We ran r2SCAN+U on Ag2Cu3Cl8 (C2/m, monoclinic) and found that its E_f is -0.69 eV atom⁻¹.
When inverse spinel magnesium indium sulfide (Imma, orthorhombic) is calculated with rVV10, the E_f is -0.88 eV atom⁻¹.
We ran hybrid DFT (HSE06) on MgRhSi2 (P21/m, monoclinic) and found that its E_f is -0.57 eV atom⁻¹.
When Sc2Mo4Ni3C3 (C2/c, monoclinic) is calculated with DFT (r2SCAN), the E_f is -0.27 eV atom⁻¹.